DFT results

We ran r²SCAN+rVV10 on Pb2TlO2I (space group P21/m, #11) and found that its shear modulus is 13 GPa and its Young's modulus is 33 GPa.